First-principles data

Within DFT-r2SCAN, Ti3NbN in Pm-3m is found to have a plasma energy of 4.47 eV, a √⟨v_F²⟩ of 4.52 ×10⁵ m/s and a product of electrical resistivity ρ and carrier mean free path λ of 11.4 ×10⁻¹⁶ Ω m².